Simulation summary

WC run on SrRhNiBiSb (P4/nmm), 1/1 superlattice (remark: doubtful: it includes the strain energy of another functional's geometry) finished: enthalpy of formation = -0.54 eV atom⁻¹
DFT-r2SCAN run on Ag3Al4 (R-3m) finished: plasma frequency = 7.16 eV, Fermi velocity vF (rms) = 10.6 ×10⁵ m/s, resistivity–mean free path product (ρλ) = 10.9 ×10⁻¹⁶ Ω m², minimum plasma frequency = 5.77 eV, ħω_p (max) = 7.76 eV, figure of merit ρλ along the optimal transport axis = 9.64 ×10⁻¹⁶ Ω m²
DFT-r2SCAN run on Zr6RuSb2 (P-62m) finished: room-temperature resistivity = 130.0 μΩ cm
DFT-r2SCAN run on Zr3Cu4Si2 (P-62m) finished: optical reflectivity R at 450 nm = 52 %, optical reflectivity R at 550 nm = 51 %, optical reflectivity R at 633 nm = 53 %, optical reflectivity R at 650 nm = 53 %
rVV10 run on MoV2S6 (R-3), +2.4% uniaxial strain along [11-20] finished: volume per atom = 18.0 Å³/atom
r2SCAN+U run on Sr2FeTaO6 (P21/c) finished: D_calc = 6.73 g/cm^3
DFT-r2SCAN run on ScCo2In (Pmma) (remark: the magnetic order is undecided) finished: maximum on-site magnetic moment = 1.90 Bohr magnetons, volume magnetization μ0M = 0.00 T, absolute spin polarisation at the Fermi level = 0.00 %, energy change from FM to the most stable non-FM ordering = -1 meV per magnetic atom
r2SCAN + SOC run on BaAg2Se2 (Pnma) finished: valence-band spin splitting Δv = 0.00 meV, valence-band spin-splitting strength αv = 0.00 eV Å, SOC-induced conduction-band spin splitting = 0.00 meV, CB spin-splitting coefficient α = 0.00 eV Å
DFT-r2SCAN run on Ag6Au5Bi (Cmmm) finished: optical absorption per unit volume of a small spherical particle in water between 400 and 700 nm = 24 μm²/μm³, optical absorption per unit volume of a small spherical particle in water between 700 and 1350 nm = 2.1 μm²/μm³
DFT-r2SCAN run on C-type RhP3O9 (Cc) finished: energy offset between the first and second valence bands = 0.01 eV
r2SCAN+rVV10 run on Cd(CH4N2S)2(SCN)2·2H2O (P-1) finished: hole mass 16° off [10−1] = 3.7 m₀, hole mass 16° off [1−10] = 7.5 m₀, hole mass 15° off [110] = 24 m₀
DFT-r2SCAN run on Ra3TeO6 (P21/c) finished: shear modulus = 30 GPa, Young's modulus = 81 GPa
DFT-r2SCAN run on Hf3Ge2P (Immm) finished: mean atoms-in-molecules (AIM) basin volume for Hf = 14.1 Å^3, mean atoms-in-molecules (AIM) basin volume for Ge = 24.6 Å^3, mean atoms-in-molecules (AIM) basin volume for P = 23.5 Å^3
DFT (LDA) run on cobalt diselenide (P-3m1), nanosheet, 1-layer finished: density of electronic states g(E) within roughly 0.2 eV on either side of the Fermi level = 0.861 states/eV per atom
r2SCAN+U run on Fr2LiCrF6 (P-3m1) finished: me* (DOS) = 16 m₀, effective density of states for electrons at room temperature = 1.7e+21 per cm³, splitting between the lowest CB and the next like-spin CB = 0.00 eV, energy offset to the CBM of the other spin channel = 0.63 eV, mh = 24 m₀, density of states effective mass of holes = 15 m₀
r2SCAN+rVV10 with HSE06 band edges run on P63/mmc CuScO2(10-10) on Pmc21 InGaN2(010) [wurtzite (10-10)] finished: valence band offset ΔEv (positive if lower in InGaN2) = 0.184 eV, conduction band offset ΔEc (positive if lower in InGaN2) = 2.24 eV